Simulation summary

Task: estimate the r²SCAN+U+rVV10 result for Fe9Na7O18 [P-1, #2].
Answer: net magnetic moment 0.00 μB per formula unit